Formula  Symmetry  Theory  CIE 1976 lightness  CIE 1976 b* coordinate
hexagonal Hg3Dy  P63/mmc  DFT (r2SCAN)  85  5